{"compound": "F-43m NbRuSb(110) on F-43m TiNiSn(110)", "method": "r2SCAN+rVV10", "work of separation [J/m2]": 4.42, "shortest nearest-neighbour distance across the interface [Å]": 2.53, "interface dipole potential step ΔV [eV]": -0.11}
{"compound": "Bi2NiLa", "space_group": "P4/nmm", "method": "r2SCAN+rVV10", "maximum ρλ over the transport axes [×10⁻¹⁶ Ω m²]": 44.9}
{"compound": "Bi2MgSr2", "space_group": "Cmc21", "method": "r2SCAN+rVV10", "mean onsite force constant of the strontium atoms [N/m]": 57, "mean onsite force constant of the magnesium atoms [N/m]": 63, "mean onsite force constant of the bismuth atoms [N/m]": 75}
{"compound": "interface between Nb(110) and MgF2(100)", "method": "r2SCAN+rVV10 with HSE06 band edges", "φ_Bn [eV]": 2.34}